Calculated properties

F$_6$SiSn (R$\bar{3}$m)
functional: harmonic phonons in HSE06+D3 (as a correction to r2SCAN+rVV10's)
wavenumber of the lowest-lying q = 0 optical phonon at the HSE06 level (negative for an unstable mode): -76 cm^-1
ω$_{max}$(Γ) (HSE06, no LO-TO splitting): 718 cm^-1
HSE06-calculated lowest vibrational frequency among modes that double the unit cell (negative for an unstable mode): -76 cm^-1
largest imaginary phonon frequency (HSE06, given as negative, 0 if none): -76 cm^-1
HSE06 maximum phonon frequency ω$_{max}$: 833 cm^-1